Calculated properties

crystal	symmetry	case	functional	result
Th2Al2C3	Pnnm	Zr substituting for Th, 1 in 8	r²SCAN	a 5.401 angstrom; unit-cell edge length b 11.51 angstrom; unit cell dimension c 3.481 angstrom; ⟨d⟩ from the doped site to its 6 NNs 2.498 angstrom; ΔV/V (per-atom volumes) -2.203 %
WMoSi3C5	R3m	-1.5% biaxial strain in the (0001) plane	r²SCAN	a 3.052 angstrom; unit cell dimension c 41.34 angstrom; D_calc 6.337 g/cc; mean nearest-neighbor separation 1.904 angstrom; shortest center-to-vertex distance in the Mo coordination polyhedron 2.006 angstrom; longest center-to-vertex distance in the Mo coordination polyhedron 2.116 angstrom